{"formula": "hexagonal ordered ZrBr1.5Cl1.5", "sg": "P-62m", "xc": "r2SCAN with spin–orbit coupling", "spin splitting of the valence band [meV]": 0.00, "spin splitting of the conduction band [meV]": 0.00}